First-principles data

a learned potential, on a structure that it relaxed and DFT didn't predicts that TaSrN2 in R-3m, rhombohedral (partner: Mg(0001)) has a work of adhesion to Mg(0001) by a learned potential, on a structure that it relaxed and DFT didn't of 0.91 J/m², a wetting ratio with Mg(0001) by a learned potential, on a structure that it relaxed and DFT didn't of 0.70 and an energy of the interface with Mg(0001) by a learned potential, on a structure that it relaxed and DFT didn't of 0.70 J/m².